{"compound": "PtCuAl2", "space_group": "P2/m, monoclinic", "method": "PET-OMAD-S (machine-learned potential)", "unit-cell volume (Z = 1) [Å³]": 55.86}
{"compound": "Hf15NbC8N8", "space_group": "P1", "method": "r2SCAN", "unit-cell volume (Z = 1) [Å³]": 384.0}